DFT results

[PBEsol] In8As3Sb5 (Cm): cell volume = 1030 Å³, number of atoms in the cell = 32
[r²SCAN+U] La1 Na1 Ni1 O6 Ru1 (P21): unit-cell volume = 232.4 Å³, number of formula units Z = 2, volume per atom = 11.62 Å³
[r2SCAN] Au1 Cu1 Ga1 In1 Se2 Te2 (P1): unit cell volume = 218.8 Å³, number of atoms in the cell = 8
[r²SCAN+rVV10] phenacite-type trigermanium tetranitride: unit cell volume = 171.6 Å³, number of atoms in the cell = 14
[WC] Au1 Cl1 Cs2 (R3m): cell volume (hexagonal axes) = 514.5 Å³, number of formula units Z = 3
[PBEsol] copper(II) sulphide (C2/m): unit-cell volume = 118.1 Å³, number of atoms in the cell = 8
[PET-MAD-S 1.6 (machine-learned potential)] MgZnAg4Si2S8 (Amm2): unit cell volume (32 atoms) = 678.7 Å³
[PET-OMat-S (machine-learned potential)] Fe1 Pd1 Se4 (P21/c): unit cell volume (12 atoms) = 218.4 Å³
[PBEsol] O5 Ti1 W1 (Pm): volume of the unit cell (Z = 2) = 166.0 Å³
[r²SCAN+U] NaBiO3 (R3c): conventional cell volume (hexagonal axes) = 394.8 Å³, number of atoms in the cell = 30
[r2SCAN] Fe1 Hg4 Se5 (Cm): conventional cell volume = 1125 Å³, number of formula units Z = 4
[PBE] Zr4HgGeC2 (P-6m2): unit cell volume = 138.9 Å³, number of atoms in the cell = 8
[r2SCAN] Ta2Pb (I4/mmm): conventional cell volume (Z = 2) = 118.6 Å³, volume per atom = 19.76 Å³
[r²SCAN+rVV10] Cs2PdCl4 (P4/mmm): unit cell volume (Z = 1) = 251.8 Å³
[PBEsol] Mn5Si3-type Zr5Si3 (P63/mcm): unit cell volume (16 atoms) = 300.3 Å³, volume per atom = 18.77 Å³
[r²SCAN+U] Cr1 Fe1 O6 Te1 (P-421m): unit-cell volume (18 atoms) = 191.2 Å³
[r2SCAN] Al20 O48 W1 Y11 (F222): conventional cell volume = 3453 Å³, number of atoms in the cell = 320
[PBEsol] Al1 As4 In4 P1 (I-4m2): conventional cell volume = 529.0 Å³, number of formula units Z = 2, volume per atom = 26.45 Å³
[SevenNet-0+D3(BJ) (machine-learned potential)] Mg2 Mn2 S3 Se1 (Cm): volume of the conventional unit cell = 359.7 Å³, number of formula units Z = 2
[r²SCAN+rVV10] Cr1 Cs2 Np2 S6 (C2/m): cell volume V (Z = 2) = 643.1 Å³
[HISS] Ba1 Ga2 Sn2 Sr1 (P4mm): unit-cell volume (6 atoms) = 186.2 Å³
[r²SCAN+U] Al1 Mo1 O3 (R-3): volume of the unit cell (hexagonal axes, 30 atoms) = 304.5 Å³
[r2SCAN] Ba3V4Ag3 (Cmcm): unit cell volume (40 atoms) = 1096 Å³
[r²SCAN+rVV10, at 300 K with vibrations] wurtzite cadmium(II) selenide (P63mc): unit cell volume = 114.1 Å³, number of atoms in the cell = 4
[PBEsol] Co4 Ge4 Nb1 Zr1 (Cmmm): volume of the unit cell (Z = 2) = 276.9 Å³
[r2SCAN] Ge1 Ir2 Pd2 Si1 (P-6m2): cell volume = 84.59 Å³, number of formula units Z = 1, volume per atom = 14.10 Å³
[PBEsol] Ge1 Ni1 Zn1 (P4/nmm): cell volume V = 83.15 Å³, number of atoms in the cell = 6
[r²SCAN+rVV10] Ag1 I4 Na2 (Cm): volume of the unit cell (28 atoms) = 966.0 Å³
[HSE06] AgHf2N3 (P-3m1): unit cell volume = 76.28 Å³, number of formula units Z = 1, volume per atom = 12.71 Å³
[HSE06] Co1 Fe1 Ni1 Pt1 (Pmmm): unit cell volume = 51.65 Å³, number of atoms in the cell = 4
[HSE06] Cs1 La1 S2 (R-3m): unit cell volume (hexagonal axes, Z = 3) = 392.8 Å³
[r²SCAN+rVV10] Br6 Pu1 Th1 (R-3): unit cell volume (hexagonal axes) = 851.3 Å³, number of atoms in the cell = 24